MoNi2 (space group Immm, orthorhombic), on the lattice of MoPt2 / PET-MAD-S 1.6 (machine-learned potential) / lowest zone-centre optic mode frequency (negative when imaginary) 90.57 cm^-1
Ir3Se2Te4 (space group C2/m) / r²SCAN / volume 22.6 Å3/atom